Calculated properties

r2SCAN+rVV10 gives CsO<sub>4</sub>RbRe in I-4 a cell volume (14 atoms) of 393.7 Å³. PET-OMat-S (machine-learned potential) predicts that AsIn<sub>4</sub>Sb<sub>3</sub> in P-43m has a cell volume of 278.0 Å³ and a number of formula units Z of 1.